Simulation summary

Al6Ti3Zr2Hf [C2/m]
functional: PET-OMat-S (machine-learned potential)
cell volume V: 425.0 Å³
number of formula units Z: 2

Pd2LiSi [Fm-3m]
functional: MACE-MPA-0 (machine-learned potential)
cell volume (Z = 4): 211.2 Å³

AlHfY [P4/nmm]
functional: DFT-PBEsol
volume of the conventional unit cell (Z = 2): 142.4 Å³

GaInN2 [P3m1]
functional: DFT (r2SCAN)
unit cell volume: 54.03 Å³
number of formula units Z: 1

L12 PtPd3
functional: PET-OMAD-S (machine-learned potential)
conventional cell volume (Z = 1): 58.44 Å³

Ga2Y [P6/mmm]
functional: DFT (LDA)
cell volume V: 58.94 Å³
number of formula units Z: 1
volume per atom: 19.65 Å³

ZnO
functional: DFT (r2SCAN)
cell volume V (4 atoms): 47.24 Å³
volume per atom: 11.81 Å³

InB3P4 [P-4m2]
functional: MACE-MPA-0 (machine-learned potential)
cell volume V: 115.2 Å³
number of atoms in the cell: 8